DFT-PBEsol predicts that RbMgSb [P4/nmm] has a unit cell volume of 199.7 Å³ and a number of atoms in the cell of 6. PBE+D3 gives Al2AsSb [P3m1] a unit cell volume of 105.7 Å³ and a number of formula units Z of 1. DFT (r2SCAN) predicts that BaFeO3 [P6_3/mmc] has a unit cell volume of 257.4 Å³ and a number of formula units Z of 4. hybrid DFT (HSE06) predicts that Ca2SnO4 [Pbam] has a unit cell volume (14 atoms) of 182.2 Å³. PET-OMAD-S+D3(BJ) (machine-learned potential) predicts that Ag4TeSe [P2_1] (remark: doubtful: it relaxed to a cell whose proportions differ from the given one's by over 8%) has a unit cell volume of 230.6 Å³ and a number of formula units Z of 2. hybrid DFT (HSE06) gives RbCo2O4 [I-4] a unit cell volume of 251.6 Å³, a number of atoms in the cell of 14 and a volume per atom of 17.97 Å³. MS-B86bl predicts that Ti4AlAsN2 [P-6m2] has a unit cell volume (8 atoms) of 105.0 Å³. DFT (r2SCAN) predicts that SrZnInCdGa [C2] has a unit cell volume of 236.9 Å³ and a number of atoms in the cell of 10. HSEsol gives KCdAs [P6_3/mmc] a unit cell volume (6 atoms) of 174.7 Å³. DFT-PBE gives LiSb(BF4)F3 [Pmn2_1] a unit cell volume of 329.8 Å³ and a number of formula units Z of 2. hybrid DFT (HSE06) predicts that Ag2CdSiS2Te2 [Fmm2] has a unit cell volume (32 atoms) of 861.5 Å³. PET-OMat-S (machine-learned potential) predicts that Fe4B3 [C2/c] has a unit cell volume (Z = 4) of 239.6 Å³. DFT (r2SCAN) gives Rb3YF6 [R-3] a unit cell volume (hexagonal axes, Z = 3) of 635.1 Å³. r2SCAN+rVV10 predicts that VWSe2Cl2 [P3m1] has a unit cell volume (6 atoms) of 124.3 Å³. DFT (r2SCAN) gives KAu2Bi [P6_3/mmc] a unit cell volume (Z = 2) of 245.4 Å³. MACE-MPA-0 (machine-learned potential) predicts that Mg2Zn2SiGeS8 [C2/m] has a unit cell volume (28 atoms) of 544.8 Å³. RPBE predicts that alpha-Sb2Te3 (remark: it relaxed far from the starting structure) has a unit cell volume (hexagonal axes) of 644.7 Å³, a number of formula units Z of 3 and a volume per atom of 42.98 Å³. MACE-MPA-0 (machine-learned potential) gives SiO2 [Ama2] a unit cell volume (24 atoms) of 381.6 Å³ and a volume per atom of 15.90 Å³. DFT-PBEsol gives Ta5TiC3Si3 [Cm] a unit cell volume of 326.5 Å³, a number of atoms in the cell of 24 and a volume per atom of 13.60 Å³. DFT (r2SCAN) gives Sc4GeAs2P [P2/m] a unit cell volume of 161.5 Å³ and a number of atoms in the cell of 8. DFT-PBEsol predicts that Mg2MnNi3 [P63/mmc] has a unit cell volume of 157.6 Å³ and a number of formula units Z of 2. r2SCAN+rVV10 gives ZnCr2O4 [Fd-3m] a unit cell volume (56 atoms) of 570.6 Å³. r2SCAN+rVV10 predicts that GaHfF7 [P2_1/c] has a unit cell volume of 429.1 Å³, a number of atoms in the cell of 36 and a volume per atom of 11.92 Å³. r2SCAN+rVV10 gives NaThMg2P2N [P4/nmm] a unit cell volume of 276.2 Å³, a number of atoms in the cell of 14 and a volume per atom of 19.73 Å³.